Simulation summary

Al₃Er [R3̄m] was studied in r2SCAN, where its interband contribution to ε2 at 0.5 eV equals 70, its interband contribution to ε2 at 0.75 eV equals 48, its interband contribution to ε2 at 1 eV equals 39, its interband contribution to ε2 at 1.25 eV equals 33, its interband contribution to ε2 at 1.5 eV equals 33 and its interband contribution to ε2 at 2 eV equals 32.

Within r2SCAN, Co₂Cu₂Ni [P1] is found to have a computed energy gap of 0.0 eV.

Within r2SCAN+rVV10, a-Ge₅₀Se₃₀Te₂₀ (remark: a learned potential made the glass; its conductivities tend to be high) is found to have a Cahill minimum lattice thermal conductivity at 300 K of 0.34 W m-1 K-1, a Cahill–Pohl κ_min in the high-temperature limit of 0.34 W m-1 K-1, a compressional wave velocity of 2.71 km/s and a vT of 1.50 km/s.

Within r2SCAN+rVV10, TlRuH2Cl8 [P-1] is found to have a Ru spin moment magnitude (with SOC) of 0.72 Bohr magnetons.

Within r2SCAN+U, CoO₆ReSr₂ [R3̄] is found to have a dNN(Re–O) of 1.91 Å, a dNN(Co–O) of 2.07 Å and a dNN(Sr–O) of 2.56 Å.

IrLa₂Rh₃Sn₄ [P4̄m2] was studied in r2SCAN, where its volume-normalised absorption cross-section of a small spherical particle in water over 400–700 nm equals 21 μm²/μm³ and its volume-normalised absorption cross-section of a small spherical particle in water over 700–1350 nm equals 7.1 μm²/μm³.

VS2 [P42/mnm] was studied in HLE17, where its density of states N(E) averaged over approximately EF ± 0.2 eV equals 0.910 states/eV per atom.

Within MACE-MPA-0 (machine-learned potential), LaPtAs [P-6m2] is found to have a lowest ω_opt(Γ) (< 0 if imaginary) of 25.67 cm-1.